Computed values

C24H24CuN6O8S2 (P-1); r2SCAN+rVV10; elastic tensor component C$_{11}$ 31.7 GPa; elastic tensor component C$_{12}$ 20.8 GPa; elastic tensor component C$_{13}$ 27.2 GPa; elastic tensor component C$_{22}$ 33.7 GPa; elastic tensor component C$_{23}$ 15.0 GPa; elastic tensor component C$_{33}$ 123 GPa